- Zr₃Te₂ [I4/mmm]: vdW-DF-cx mass per unit volume 7.18 g/cm^3, energy relative to competing phases 65 meV atom⁻¹, N(E_F) 0.57 per eV per atom